Computed values

At the r2SCAN level, La2Pd12Sb7 in P-3 shows a Vzz at the La nucleus of -1.57 ×10²¹ V/m², a η of the EFG at La of 0.00, a La quadrupolar coupling magnitude of 7.84 MHz and a highest NQR transition frequency for La of 1.68 MHz.
According to r2SCAN+rVV10, Ag2ReCl7 in C2/c has a Vzz at the Ag nucleus of -8.08 ×10²¹ V/m², a η of the EFG at Ag of 0.60, a Vzz at the Re nucleus of 4.80 ×10²¹ V/m², a η of the EFG at Re of 0.94, a Re quadrupolar coupling magnitude of 225 MHz and a highest NQR transition frequency for Re of 60.1 MHz.
According to r2SCAN, VRh2Cu in P4/mmm has a Vzz at the Cu nucleus of -2.78 ×10²¹ V/m², a η of the EFG at Cu of 0.00, a Cu quadrupolar coupling magnitude of 14.8 MHz and a highest NQR transition frequency for Cu of 7.39 MHz.
According to r2SCAN, Nb9Pt4Ge in I4/mcm has a Vzz at the Ge nucleus of 12.5 ×10²¹ V/m², a η of the EFG at Ge of 0.00, a Ge quadrupolar coupling magnitude of 59.5 MHz and a highest NQR transition frequency for Ge of 9.91 MHz.
According to r2SCAN+rVV10, CrCl2F4 in C2/m has a Vzz at the Cr nucleus of 10.2 ×10²¹ V/m², a η of the EFG at Cr of 0.58, a Cr quadrupolar coupling magnitude of 37.1 MHz, a highest NQR transition frequency for Cr of 19.5 MHz, a Vzz at the Cl nucleus of 48.1 ×10²¹ V/m² and a η of the EFG at Cl of 0.51.
According to r2SCAN, pyrochlore gadolinium pyrogermanate has a Vzz at the Gd nucleus of -25.9 ×10²¹ V/m², a η of the EFG at Gd of 0.00, a Gd quadrupolar coupling magnitude of 796 MHz, a highest NQR transition frequency for Gd of 398 MHz, a Vzz at the Ge nucleus of 1.01 ×10²¹ V/m² and a η of the EFG at Ge of 0.00.
At the r2SCAN level, Pd2RuTe2 in Ibam shows a Vzz at the Pd nucleus of 3.61 ×10²¹ V/m², a η of the EFG at Pd of 0.88, a Pd quadrupolar coupling magnitude of 57.7 MHz, a highest NQR transition frequency for Pd of 15.5 MHz, a Vzz at the Ru nucleus of -3.80 ×10²¹ V/m² and a η of the EFG at Ru of 0.71.
According to r2SCAN, La4Zn3In in R-3m has a Vzz at the In nucleus of 0.10 ×10²¹ V/m², a η of the EFG at In of 0.00, an In quadrupolar coupling magnitude of 1.91 MHz and a highest NQR transition frequency for In of 0.318 MHz.
According to r2SCAN, Hf3Zr5N2 in Ibam has a Vzz at the N nucleus of -1.28 ×10²¹ V/m², a η of the EFG at N of 0.33, a N quadrupolar coupling magnitude of 0.635 MHz and a highest NQR transition frequency for N of 0.528 MHz.
According to r2SCAN, SrAu4Sn in F-43m has a Vzz at the Sr nucleus of 0.00 ×10²¹ V/m² and a Vzz at the Sn nucleus of 0.00 ×10²¹ V/m².
At the r2SCAN+rVV10 level, CsRbTl2I8 in I-4 shows a Vzz at the Cs nucleus of 0.57 ×10²¹ V/m², a η of the EFG at Cs of 0.00, a Cs quadrupolar coupling magnitude of 0.047 MHz, a highest NQR transition frequency for Cs of 0.010 MHz, a Vzz at the Rb nucleus of 0.56 ×10²¹ V/m² and a η of the EFG at Rb of 0.00.
According to r2SCAN, YRu2B2 in Fddd has a Vzz at the Y nucleus of -5.54 ×10²¹ V/m², a η of the EFG at Y of 0.42, a Vzz at the Ru nucleus of 10.7 ×10²¹ V/m², a η of the EFG at Ru of 0.72, a Ru quadrupolar coupling magnitude of 119 MHz and a highest NQR transition frequency for Ru of 32.9 MHz.
According to r2SCAN, Y5Ir2Ag2 in Cmce has a Vzz at the Ag nucleus of -4.54 ×10²¹ V/m² and a η of the EFG at Ag of 0.58.
According to r2SCAN+rVV10, Cs5SiAs3 in Pnma has a Vzz at the Si nucleus of 5.27 ×10²¹ V/m² and a η of the EFG at Si of 0.08.
According to r2SCAN+U, MgW2O6 in Pmn21 has a Vzz at the Mg nucleus of 1.31 ×10²¹ V/m², a η of the EFG at Mg of 0.49, a Mg quadrupolar coupling magnitude of 6.29 MHz, a highest NQR transition frequency for Mg of 1.81 MHz, a Vzz at the W nucleus of -14.9 ×10²¹ V/m² and a η of the EFG at W of 0.68.
According to r2SCAN+rVV10, La3AgSiTe7 in P63 has a Vzz at the Si nucleus of -0.67 ×10²¹ V/m² and a η of the EFG at Si of 0.00.